Simulation summary

According to r²SCAN+rVV10, C6H14O6 (space group P2_1, no. 4) has a C46 of 1.8 GPa.
At the DFT-r2SCAN level, Pt3Ag2Cu (space group P-3m1, no. 164) (+1% uniaxial deformation along [11-20]) (remark: without LO-TO splitting) shows a top zone-centre optical mode of 237 cm⁻¹.
According to DD-RSH-CAM, LaYTa2O8 (space group P2) (-1.2% biaxial strain in the (001) plane) has a theoretical minimum direct band gap of 7.126 eV.
According to r²SCAN+U, a neutral vacant lutetium site (Va_Lu) in LuVO3 (space group Pnma, no. 62) (Lu-rich chemical potentials) has an energy of formation of 6.87 eV.
At the r²SCAN+rVV10 level, C4H4N2O2 (space group Pbca, no. 61) shows a H–O nearest-neighbor distance of 0.98 Å, a C–H nearest-neighbor distance of 1.10 Å and a C–N nearest-neighbor distance of 1.15 Å.
According to DFT-r2SCAN, BaZnSn2 (space group Cmcm) has a number of electrons in occupied 5p states per Sn atom of 3.4 and a Sn 5p-band center vs. EF (occupied states) of -2.54 eV.
At the DFT-PBEsol level, Pd2Cu7 (space group P-31m) (remark: without LO-TO splitting) shows a top zone-centre optical mode of 245 cm⁻¹.
At the WC level, a neutral vacant tellurium site (Va_Te) (site 3 of 3) in Pb7SeTe6 (space group I4/mmm, no. 139) (28-atom host supercell) shows a theoretical widest DOS gap near the Fermi level EF of 0.240 eV and a theoretical gap between the highest occupied and lowest unoccupied levels of 0.240 eV.
According to r²SCAN with HSE06 band edges, a lead-on-bismuth substitution (Pb_Bi) in TbBi2O4Br (space group P4/mmm, no. 123) (in the growth regime where the defect forms most readily) has a formation energy (charge 0, Fermi level at VBM) of 0.79 eV and a formation energy (charge -1, Fermi level at VBM) of 1.47 eV.
According to SCAN, CsRb2Au3Sb2 (space group R-3m, no. 166) has a formation energy from the elements of -0.61 eV/atom.
At the r²SCAN+rVV10 level, the (001) surface of KIrAs (space group P4/nmm, no. 129) shows a workfunction of 2.58 eV.
At the HSE06+BSE level, KLiGeF6 (space group P312, no. 149) shows a binding energy of the first direct exciton of 3.286 eV, a first bright exciton energy EX of 6.529 eV and a n(589 nm) with excitonic effects of 1.438.
At the DFT-r2SCAN level, Ni2PdSb6 (space group P-31m) shows a DOS at the Fermi level of 0.36 per eV per atom.
At the DFT-r2SCAN level, InTa3S6 (space group P63/mcm) shows an imaginary part of the interband dielectric function at 3 eV of 7.8 and an imaginary part of the interband dielectric function at 5 eV of 10.
At the HISS level, a (001) slab of AuBiTe (around 10 Å in thickness, indices relative to the ordered structure's axes, outermost Bi exchanged for In) (remark: doubtful: the gap is so narrow that the bands may be crossed or inverted) shows a theoretical minimum direct band gap of 0.385 eV.
According to HSE06+BSE, SrHfP2O8 (space group C2/m, no. 12) has a binding energy of the first direct exciton of 1.200 eV, a first bright exciton energy EX of 5.590 eV and a n(589 nm) with excitonic effects of 1.780.